compound & theory & conduction band lineup (Bi2Te2S measured from ZrNBr) [eV] \\
\hline
2D heterostructure Bi2Te2S/ZrNBr & r2SCAN+rVV10 with HSE06 band edges & -0.477 \\